hexagonal Y<sub>3</sub>Sc<sub>3</sub>IrSi<sub>2</sub> (space group P-62m) | r2SCAN meta-GGA | resistivity times mean free path along worst axis: 43.9 ×10⁻¹⁶ Ω m² | spin polarisation of current: 31 %